ThCuPO (space group No. 129) was studied in r2SCAN meta-GGA, where its magnitude of e²qQ/h at the O site equals 0.583 MHz and its highest O NQR frequency equals 0.175 MHz.
Within r2SCAN meta-GGA, MgHf₂TiN₄ (space group No. 74) is found to have a magnitude of e²qQ/h at the Ti site of 4.85 MHz and a highest Ti NQR frequency of 1.04 MHz.